According to r2SCAN meta-GGA, orthorhombic Cs₂HfO₃ (Cmcm) has a formation energy of -2.70 eV atom⁻¹.

According to r2SCAN meta-GGA, tetragonal SrAuSi₃ (I4mm) has a formation energy of -0.38 eV atom⁻¹.